DFT results

anatase-type tin dioxide was studied in PBE+D3, where its volume of the conventional unit cell (12 atoms) equals 166.7 Å³.
Within r²SCAN, Pd2Pb13Bi2 (I4/mmm) is found to have a volume of the conventional unit cell (34 atoms) of 995.5 Å³.